Simulation summary

HfIr2Zn in P4/mmm
functional: r2SCAN
DOS at E_F with SOC: 0.32 per eV per atom
cohesive energy with SOC: 5.83 eV/atom

Re2 U1 in Cmcm, No. 63
functional: r2SCAN
DOS at E_F with SOC: 1.36 per eV per atom

Nb5 Pd2 Ta2 in P-1, No. 2
functional: r2SCAN
DOS at E_F with SOC: 0.91 per eV per atom

Hf1 Mo4 Nb5 in P4/mmm, No. 123
functional: r2SCAN
DOS at E_F with SOC: 0.93 per eV per atom

Y6GaTe5 in C2/m
functional: r²SCAN+rVV10
DOS at E_F with SOC: 0.43 per eV per atom

Mg1 Pd6 W1 in P4/mmm, No. 123
functional: r2SCAN
DOS at E_F with SOC: 0.22 per eV per atom

N4 Pu1 V4 in I4/m, No. 87
functional: r2SCAN
DOS at E_F with SOC: 0.56 per eV per atom

TlAm2Cl6 in P-31m
functional: r²SCAN+rVV10
DOS at E_F with SOC: 1.17 per eV per atom

Ba6PdPtAg2 in P21/c
functional: r2SCAN
DOS at E_F with SOC: 0.61 per eV per atom

Ba2 Co1 Ga6 Ir1 in R-3m, No. 166
functional: r2SCAN
DOS at E_F with SOC: 0.25 per eV per atom

Cs2Cu2PuO6 in R-3m
functional: r2SCAN
DOS at E_F with SOC: 0.24 per eV per atom

Cl8 Cs1 Cu2 Pt1 in R-3, No. 148
functional: r²SCAN+U+rVV10
DOS at E_F with SOC: 0.50 per eV per atom